DFT results

Within r²SCAN+rVV10, Tl2PuO2Cl4 [C2/m] is found to have an average electron effective mass of 20.00 mₑ.